Computed values

Calculations on ZrHfCS (P63mc) with DFT-PBEsol yield a lowest optical-branch frequency at the BZ center (negative for an imaginary mode) of 87.25 cm^-1, a basal-plane resistivity due to electron-phonon scattering at 300 K of 10.71 μΩ cm, an e-ph resistivity at 300 K (I ∥ c) of 18.89 μΩ cm, an electron-phonon coupling strength λ of 0.138 and an electron mean free path (EMFP) at 300 K of 24.00 nm.
With r2SCAN+rVV10 with HSE06 band edges, we obtain for I-42d CuAlSe2 (110) on top of Im-3 IrP3 (110) a ΔEv (CuAlSe2 relative to IrP3) of -1.61 eV and a ΔEc (CuAlSe2 relative to IrP3) of 0.00676 eV.
With DFT (LDA), we obtain for ZrBi2CaO6 (R-3) a theoretical minimum direct band gap of 2.632 eV.
With DFT (r2SCAN), we obtain for 6H-TcBaO3 a root-mean-square displacement of Ba along one axis at 0 K of 0.036 Å, a root-mean-square displacement of Tc along one axis at 0 K of 0.030 Å and a root-mean-square displacement of O along one axis at 0 K of 0.057 Å.
Calculations on CaTe2 (I4/mcm) with r2SCAN+rVV10 yield a ⟨q_Bader⟩(Ca) of 1.46 e and a ⟨q_Bader⟩(Te) of -0.73 e.
Calculations on MgTl3Rb3Cl8 (R-3m) with r2SCAN+rVV10 yield an electron mass m* in the basal (ab) plane of 1.6 m₀ and an effective mass of electrons along the crystallographic c axis of 1.1 m₀.
Calculations on Al4Zn4Cd3Se12 (P1) with r2SCANh yield a theoretical direct band gap of 2.98 eV, a mass density of 4.72 g/cm3 and a formation energy with respect to competing phases of 41 meV atom⁻¹.
With hybrid DFT (HSE06), we obtain for Zn3CdSe2Te2 (Cm) (+3.6% biaxial strain in the (001) plane, other dimensions held) (remark: without LO-TO splitting) a highest-frequency Γ mode without LO–TO splitting of 181 cm^-1.
With DFT-PBEsol, we obtain for SnAu6Rb2Ge (R3m) (remark: doubtful: two programs disagree under PBEsol) a refractive index at 193 nm of 1.006.
Calculations on the (310) Al8Fe3 surface (C2/c) with r2SCAN+rVV10 yield a specific surface energy of 1.8 J m-2.
With hybrid DFT (HSE06), we obtain for InNaSe2 (R-3m) a theoretical direct band gap of 2.12 eV.
Calculations on Zr2MnS4 (C2/m) with DFT (r2SCAN) yield an elastic shear modulus of 44.2 GPa, a Young's modulus of 110 GPa, a ν of 0.25, a mass density of 4.41 g/cm3, a hydrostatic bulk modulus of 71.7 GPa and an elastic anisotropy index Aᵁ of 0.33.
With r2SCAN+U, we obtain for UPuO5 (C2/c) a Bader volume averaged over U sites of 14.5 Å^3, a Bader volume averaged over Pu sites of 16.9 Å^3 and a Bader volume averaged over O sites of 16.2 Å^3.
Calculations on hole carriers in ThNaKF6 (P-3) with HSE06 with spin–orbit coupling (remark: The holes are so heavy that they may hop rather than move in bands, which the calculation assumes) yield a (S²σ/τ)_max at T = 300 K of 5.3 ×10¹⁰ W/(m K² s), a (S²σ/τ)_max at T = 600 K of 5.1 ×10¹⁰ W/(m K² s) and a (S²σ/τ)_max at T = 900 K of 4.7 ×10¹⁰ W/(m K² s).
With r2SCAN+rVV10 shifted to the HSE06 gap, we obtain for ScAcCs2Te4 (P2/m) a refractive index at 589 nm normal to the ab plane of 2.65, a refractive index along the b axis at 589 nm of 2.94 and a refractive index for 589 nm light polarised parallel to the a-axis of 2.97.
Calculations on ScRhCu2 (Pma2) (no spin) with DFT (r2SCAN) yield a mass density of 8.08 g/cm3, a cohesive energy (E_coh) of 4.78 eV/atom and an electronic density of states at the Fermi level N(EF) of 0.305 per eV per atom.
Calculations on monoclinic NbTe2 with r2SCAN+rVV10 yield a B0 of 41 GPa.
With DFT (r2SCAN), we obtain for LaBS3 (Pna21) (at 600 K) a frequency at 50% cumulative lattice thermal conductivity for 100 nm grains of 45 cm^-1 and a frequency at 90% cumulative lattice thermal conductivity for 100 nm grains of 109 cm^-1.
With DFT (r2SCAN), we obtain for IrRh2La4 (Fdd2) an elastic modulus c11 of 63.1 GPa, an elastic modulus c12 of 51.3 GPa, an elastic modulus c13 of 50.8 GPa, an elastic modulus c22 of 86.8 GPa, an elastic modulus c23 of 48.2 GPa and an elastic modulus c33 of 83.4 GPa.
Calculations on substitutional N on the Te site (NTe) in Al2Ag2Te3S (C2) (site 2a at 0 0.7 0, in the growth that favours it most) with r2SCAN+rVV10 with HSE06 band edges yield a defect formation energy of the 0 charge state for EF at the valence band edge of 3.46 eV and a defect formation energy of the -1 charge state for EF at the valence band edge of 3.53 eV.
With r2SCAN+rVV10 with HSE06 band edges, we obtain for the Ca vacancy (VCa) in AgAcCaTe3 (P21/m) (in the growth that favours it most) an energy of defect formation with the Fermi level at the gap centre of 1.27 eV.
With DD-RSH-CAM, we obtain for S vacancy in Cu3NbSe2S2 (Cmm2) a charge-state transition level (+1/0) referenced to the VBM of 1.04 eV, a charge-state transition level (+1/0) under the CBM of 1.73 eV, a charge-state transition level (0/-1) referenced to the VBM of 2.63 eV and a charge-state transition level (0/-1) under the CBM of 0.15 eV.
Calculations on CrRb2I2Cl2 (Cmce) with r2SCAN+U+rVV10 yield an electron band mass of 3.10 m₀.
Calculations on InIrRuY2 (Imm2) with DFT (r2SCAN) yield a zz component of the In electric-field-gradient tensor in its principal axis system of 21.9 ×10²¹ V/m², an asymmetry parameter of the electric field gradient at In of 0.64, an In quadrupolar coupling magnitude of 408 MHz and a frequency of the uppermost In NQR line of 65.8 MHz.